First-principles data

formula & space group & theory & result \\
\hline
Ca4Ta2O9 & No. 165 & r2SCAN & root-mean-square displacement of Ca along one axis at 0 K 0.046 Å; root-mean-square displacement of Ta along one axis at 0 K 0.028 Å; root-mean-square displacement of O along one axis at 0 K 0.056 Å \\
L12 CoPt3 & - & r2SCAN & root-mean-square displacement of Co along one axis at 0 K 0.042 Å; root-mean-square displacement of Pt along one axis at 0 K 0.028 Å \\
La2OSeF2 & P63/m & r2SCAN & root-mean-square displacement of La along one axis at 0 K 0.033 Å; root-mean-square displacement of O along one axis at 0 K 0.057 Å; root-mean-square displacement of Se along one axis at 0 K 0.043 Å; root-mean-square displacement of F along one axis at 0 K 0.062 Å \\
InGeNbO6 & No. 102 & r2SCAN & root-mean-square displacement of In along one axis at 0 K 0.033 Å; root-mean-square displacement of Ge along one axis at 0 K 0.034 Å; root-mean-square displacement of Nb along one axis at 0 K 0.031 Å; root-mean-square displacement of O along one axis at 0 K 0.053 Å \\
HfH2S & R3m & r2SCAN & root-mean-square displacement of Hf along one axis at 0 K 0.028 Å; root-mean-square displacement of H along one axis at 0 K 0.128 Å; root-mean-square displacement of S along one axis at 0 K 0.044 Å \\
Mg(AsF6)2 & No. 2 & r²SCAN+rVV10 & root-mean-square displacement of Mg along one axis at 0 K 0.053 Å; root-mean-square displacement of As along one axis at 0 K 0.039 Å; root-mean-square displacement of F along one axis at 0 K 0.064 Å \\
SrCaMgSbAs & No. 36 & r²SCAN+rVV10 & root-mean-square displacement of Sr along one axis at 0 K 0.047 Å; root-mean-square displacement of Ca along one axis at 0 K 0.054 Å; root-mean-square displacement of Mg along one axis at 0 K 0.059 Å; root-mean-square displacement of Sb along one axis at 0 K 0.039 Å; root-mean-square displacement of As along one axis at 0 K 0.045 Å \\
Zn2Ni3O8 & No. 186 & r²SCAN+U & root-mean-square displacement of Zn along one axis at 0 K 0.040 Å; root-mean-square displacement of Ni along one axis at 0 K 0.033 Å; root-mean-square displacement of O along one axis at 0 K 0.051 Å \\
CsKNaSb & No. 164 & r²SCAN+rVV10 & root-mean-square displacement of Cs along one axis at 0 K 0.052 Å; root-mean-square displacement of K along one axis at 0 K 0.070 Å; root-mean-square displacement of Na along one axis at 0 K 0.080 Å; root-mean-square displacement of Sb along one axis at 0 K 0.047 Å \\
BaHBr & P4/nmm & r²SCAN+rVV10 & root-mean-square displacement of Ba along one axis at 0 K 0.040 Å; root-mean-square displacement of H along one axis at 0 K 0.148 Å; root-mean-square displacement of Br along one axis at 0 K 0.050 Å \\
Rb2(NH3)2C2 & C2/m & r2SCAN & root-mean-square displacement of Rb along one axis at 0 K 0.058 Å; root-mean-square displacement of C along one axis at 0 K 0.088 Å; root-mean-square displacement of N along one axis at 0 K 0.086 Å; root-mean-square displacement of H along one axis at 0 K 0.143 Å \\
YCuAl & No. 189 & r2SCAN & root-mean-square displacement of Y along one axis at 0 K 0.040 Å; root-mean-square displacement of Cu along one axis at 0 K 0.046 Å; root-mean-square displacement of Al along one axis at 0 K 0.053 Å \\
YGaO3 & No. 15 & r2SCAN & root-mean-square displacement of Y along one axis at 0 K 0.037 Å; root-mean-square displacement of Ga along one axis at 0 K 0.037 Å; root-mean-square displacement of O along one axis at 0 K 0.057 Å \\
Sr3MnAs3 & No. 62 & r²SCAN+rVV10 & root-mean-square displacement of Sr along one axis at 0 K 0.045 Å; root-mean-square displacement of Mn along one axis at 0 K 0.047 Å; root-mean-square displacement of As along one axis at 0 K 0.045 Å \\
Y3IrO6 & No. 148 & r2SCAN & root-mean-square displacement of Y along one axis at 0 K 0.035 Å; root-mean-square displacement of Ir along one axis at 0 K 0.026 Å; root-mean-square displacement of O along one axis at 0 K 0.055 Å \\
Sc2Se3 & R-3 & r2SCAN & root-mean-square displacement of Sc along one axis at 0 K 0.048 Å; root-mean-square displacement of Se along one axis at 0 K 0.042 Å \\
Sr2O(CN2) & R-3m & r2SCAN & root-mean-square displacement of Sr along one axis at 0 K 0.042 Å; root-mean-square displacement of C along one axis at 0 K 0.059 Å; root-mean-square displacement of O along one axis at 0 K 0.065 Å; root-mean-square displacement of N along one axis at 0 K 0.065 Å \\
Ba3Zn2P4 & No. 12 & r²SCAN+rVV10 & root-mean-square displacement of Ba along one axis at 0 K 0.039 Å; root-mean-square displacement of Zn along one axis at 0 K 0.047 Å; root-mean-square displacement of P along one axis at 0 K 0.054 Å \\
Gd11Y5O24 & No. 5 & r2SCAN & root-mean-square displacement of Gd along one axis at 0 K 0.030 Å; root-mean-square displacement of Y along one axis at 0 K 0.035 Å; root-mean-square displacement of O along one axis at 0 K 0.055 Å \\
LuAG (Lu3Al5O12) & - & r2SCAN & root-mean-square displacement of Lu along one axis at 0 K 0.029 Å; root-mean-square displacement of Al along one axis at 0 K 0.041 Å; root-mean-square displacement of O along one axis at 0 K 0.051 Å \\
Lu2Ge2O7 & P41212 & r2SCAN & root-mean-square displacement of Lu along one axis at 0 K 0.029 Å; root-mean-square displacement of Ge along one axis at 0 K 0.034 Å; root-mean-square displacement of O along one axis at 0 K 0.057 Å \\
MnCO3 & No. 13 & r²SCAN+U & root-mean-square displacement of Mn along one axis at 0 K 0.045 Å; root-mean-square displacement of C along one axis at 0 K 0.051 Å; root-mean-square displacement of O along one axis at 0 K 0.062 Å \\
Li2(BH4)(NH2) & R-3 & r2SCAN & root-mean-square displacement of Li along one axis at 0 K 0.097 Å; root-mean-square displacement of B along one axis at 0 K 0.083 Å; root-mean-square displacement of N along one axis at 0 K 0.077 Å; root-mean-square displacement of H along one axis at 0 K 0.164 Å \\
SrHfTe3 & No. 12 & r²SCAN+rVV10 & root-mean-square displacement of Sr along one axis at 0 K 0.047 Å; root-mean-square displacement of Hf along one axis at 0 K 0.038 Å; root-mean-square displacement of Te along one axis at 0 K 0.041 Å \\
CuPdO2 & No. 53 & r2SCAN & root-mean-square displacement of Cu along one axis at 0 K 0.040 Å; root-mean-square displacement of Pd along one axis at 0 K 0.033 Å; root-mean-square displacement of O along one axis at 0 K 0.051 Å \\
Ba3TlBr & P21/m & r²SCAN+rVV10 & root-mean-square displacement of Ba along one axis at 0 K 0.048 Å; root-mean-square displacement of Tl along one axis at 0 K 0.044 Å; root-mean-square displacement of Br along one axis at 0 K 0.054 Å \\
Li3Ca2USe6 & No. 12 & r2SCAN & root-mean-square displacement of Li along one axis at 0 K 0.119 Å; root-mean-square displacement of Ca along one axis at 0 K 0.053 Å; root-mean-square displacement of U along one axis at 0 K 0.031 Å; root-mean-square displacement of Se along one axis at 0 K 0.045 Å \\
Cu2MgO4 & No. 88 & r2SCAN & root-mean-square displacement of Cu along one axis at 0 K 0.036 Å; root-mean-square displacement of Mg along one axis at 0 K 0.059 Å; root-mean-square displacement of O along one axis at 0 K 0.053 Å \\
BiZn2O2(PO4) & Pnma & r2SCAN & root-mean-square displacement of Bi along one axis at 0 K 0.031 Å; root-mean-square displacement of Zn along one axis at 0 K 0.042 Å; root-mean-square displacement of P along one axis at 0 K 0.040 Å; root-mean-square displacement of O along one axis at 0 K 0.060 Å \\
RbYO2 & No. 166 & r2SCAN & root-mean-square displacement of Rb along one axis at 0 K 0.047 Å; root-mean-square displacement of Y along one axis at 0 K 0.035 Å; root-mean-square displacement of O along one axis at 0 K 0.058 Å \\
LiBa2AlS4 & P21/m & r²SCAN+rVV10 & root-mean-square displacement of Li along one axis at 0 K 0.091 Å; root-mean-square displacement of Ba along one axis at 0 K 0.041 Å; root-mean-square displacement of Al along one axis at 0 K 0.051 Å; root-mean-square displacement of S along one axis at 0 K 0.057 Å \\
Gd2IrO6 & No. 19 & r2SCAN & root-mean-square displacement of Gd along one axis at 0 K 0.032 Å; root-mean-square displacement of Ir along one axis at 0 K 0.026 Å; root-mean-square displacement of O along one axis at 0 K 0.057 Å \\